First-principles data

Q: What does r²SCAN give for orthorhombic MgRhSi (space group Pnma, No. 62)?
A: The electrons per atom (filled shells, Rh 4d) is 8.6, the band centre from the Fermi level (filled shells, Rh 4d) is -3.25 eV, the electrons per atom (filled shells, Si 3p) is 3.2 and the band centre from the Fermi level (filled shells, Si 3p) is -3.83 eV.

Task: estimate the r²SCAN result for monoclinic Ca2HfTiN4 (space group P2/m, No. 10).
Answer: electrons per atom (filled shells, Hf 5d) 2.0, band centre from the valence band top (filled shells, Hf 5d) -3.20 eV, electrons per atom (filled shells, Ti 3d) 2.2, band centre from the valence band top (filled shells, Ti 3d) -2.91 eV, electrons per atom (filled shells, N 2p) 4.4 and band centre from the valence band top (filled shells, N 2p) -2.51 eV